r²SCAN run on ZnAlB in P3m1 finished: interband part of Im ε(ω) at a photon energy of 0.5 eV = 56, interband part of Im ε(ω) at a photon energy of 0.75 eV = 90, interband part of Im ε(ω) at a photon energy of 1 eV = 79, interband part of Im ε(ω) at a photon energy of 1.25 eV = 45, interband part of Im ε(ω) at a photon energy of 1.5 eV = 40, interband part of Im ε(ω) at a photon energy of 2 eV = 33
r²SCAN + SOC run on magnesium germanium phosphide (MgGeP₂) in P4̄m2, free holes (remark: The undoped crystal's own electrons and holes change the coefficient by 10 μV/K or more up to 10¹⁸ per cm³ at 600 K and up to 10¹⁹ at 900 K, and the second set's often at heavier doping and lower temperature too. Those values, of which some even have their sign reversed, hang on the gap, and on giving electrons and holes the same relaxation time. r2SCAN usually makes a gap too narrow. HSE06 gives these bands a gap of 1.01 eV) finished: S at carrier concentration 1e+18 cm⁻³ and T = 600 K = 319 μV/K, S at carrier concentration 1e+19 cm⁻³ and T = 600 K = 540 μV/K, S at carrier concentration 1e+20 cm⁻³ and T = 600 K = 351 μV/K, S at carrier concentration 1e+21 cm⁻³ and T = 600 K = 161 μV/K
HSE06 run on Na₆VBr₆Cl₂ in Fm3̄m finished: magnitude of the largest V magnetic moment within atomic spheres = 2.62 μB
r²SCAN+U+rVV10 run on K₂InVI₆ in R3 finished: energy above hull (E_hull) = 111 meV per atom, D_calc = 4.30 g/cc, formation energy per atom including spin-orbit coupling = -0.973 eV per atom